Computed values

[r²SCAN] bixbyite In2O3 (Ia-3), Ge substituting for In adjacent to N substituting for O: metastable (3+/4+) level relative to the valence band maximum = -0.46 eV, metastable (2+/3+) level relative to the valence band maximum = 0.75 eV, metastable (1+/2+) level relative to the valence band maximum = 0.59 eV, metastable (0/1+) level relative to the valence band maximum = 0.91 eV
[HSE] ordered Hf0.5Zr0.5O2 (Pc), La substituting for Hf adjacent to Y substituting for Hf, ordered alloy phase: metastable acceptor ionization energy (1-/0) = 1.40 eV, metastable (1-/0) level's depth below the conduction band minimum = 4.18 eV, metastable (2-/1-) level relative to the valence band maximum = 0.92 eV, metastable (2-/1-) level's depth below the conduction band minimum = 4.67 eV
[r²SCAN] wurtzite BeO, Be monovacancy adjacent to a H interstitial: metastable (3-/2-) level relative to the valence band maximum = 5.74 eV
[r²SCAN] diamond cubic Si (Fd-3m), B on Si's site next to interstitial Si: metastable (0/1+) level relative to the valence band maximum = 0.70 eV, metastable acceptor ionization energy (1-/0) = 0.59 eV
[HSE] ZnO, zinc divacancy (remark: the host may rearrange around v_Zn–v_Zn(-1)): metastable (2-/1-) level relative to the valence band maximum = 1.73 eV, metastable (2-/1-) level's depth below the conduction band minimum = 0.80 eV
[r²SCAN] cubic BAs, C substituting for As adjacent to C substituting for As: metastable acceptor ionization energy (1-/0) = 0.26 eV, metastable (2-/1-) level relative to the valence band maximum = 0.11 eV
[HSE] GaN, Be substituting for Ga adjacent to Be substituting for Ga: metastable acceptor ionization energy (1-/0) = 0.55 eV, metastable (1-/0) level's depth below the conduction band minimum = 2.64 eV
[HSE] cubic Sc2O3, Si substituting for Sc adjacent to an O monovacancy: metastable (0/1+) level relative to the valence band maximum = 4.85 eV, metastable donor ionization energy (0/1+) = 0.84 eV, metastable acceptor ionization energy (1-/0) = 4.66 eV, metastable (1-/0) level's depth below the conduction band minimum = 1.03 eV, metastable (2-/1-) level relative to the valence band maximum = 5.41 eV, metastable (2-/1-) level's depth below the conduction band minimum = 0.29 eV
[HSE] α-quartz SiO2 (P3221), interstitial Na: metastable (0/1+) level relative to the valence band maximum = 7.39 eV, metastable donor ionization energy (0/1+) = 0.39 eV
[HSE] m-HfO2, La substituting for Hf adjacent to Lu substituting for Hf (remark: the host may rearrange around La_Hf–Lu_Hf(0)): metastable acceptor ionization energy (1-/0) = 1.27 eV, metastable (1-/0) level's depth below the conduction band minimum = 4.42 eV
[r²SCAN] AlN, Ge substituting for Al adjacent to Zn substituting for Al: metastable (2-/1-) level relative to the valence band maximum = 4.19 eV
[r²SCAN] InP, N substituting for P adjacent to a P monovacancy: metastable (2+/3+) level relative to the valence band maximum = 0.15 eV, metastable (1+/2+) level relative to the valence band maximum = -0.19 eV, metastable (0/1+) level relative to the valence band maximum = 0.76 eV, metastable acceptor ionization energy (1-/0) = 0.68 eV
[HSE] monoclinic ZrO2, N substituting for O adjacent to Y substituting for Zr: metastable acceptor ionization energy (1-/0) = 2.25 eV, metastable (1-/0) level's depth below the conduction band minimum = 2.95 eV, metastable (2-/1-) level relative to the valence band maximum = 1.85 eV, metastable (2-/1-) level's depth below the conduction band minimum = 3.36 eV